Simulation summary

compound & space group & method & remark & result \\
\hline
C₁₄H₂₄CoN₂O₁₅As₄ & C2/c, No. 15 & HSE06 & doubtful: the run may have ended in a false, metastable or unconverged electronic or spin state; another spin order may be lower & net magnetic moment 1.00 μB/formula unit \\
TiV₂O₇ & Pa-3, No. 205 & r2SCANh & - & total spin moment 0.00 μB/formula unit \\
HgCoO₂ & Fdd2, No. 43 & r2SCAN+U & - & magnetic moment per formula unit 0.00 μB \\
Rb2W4O13 & P1 & r2SCAN & - & total magnetic moment 0.00 μB per formula unit \\
Cu2ZnSiS4 & Pc & r2SCAN & - & magnetic moment 0.00 μB per formula unit \\
ScTe₇S₁₆ & R-3m, No. 166 & HSE06+D3 & - & magnetic moment per formula unit 0.00 μB \\
Cs2BiS2 & Pc & r2SCAN+rVV10 & - & net moment per formula unit 0.00 μB \\
Ba₂HfS₄ & I4/mmm, No. 139 & r2SCAN+rVV10 & - & total magnetic moment 0.00 μB/formula unit \\
YRh₃Be & Pm-3m, No. 221 & r2SCAN & - & magnetic moment 0.00 μB per formula unit \\
Co₂PdFe & P2₁/m, No. 11 & PBEsol & another spin order may be lower & magnetic moment 6.25 μB per formula unit \\
LiInI & P-1, No. 2 & r2SCAN+rVV10 & - & magnetic moment 0.00 μB per formula unit \\
Sr₂MnMoO₆ & P2₁/c, No. 14 & r2SCAN+U & - & magnetic moment 0.00 μB per formula unit \\